crystal, symmetry, functional, magnetic moment per formula unit [μB]
Pt4Cu3Ge, I4/mmm, r2SCAN, 0.00